DFT results

[r2SCAN+U] Co3Mn5O9 in No. 4, temperature: 300: Γ_4ph/Γ_total of heat-carrying phonons at 300 K (r2SCAN+U, BTE) = 14.9 %, Λ_50 (r2SCAN+U phonon BTE, 300 K) = 10.7 nm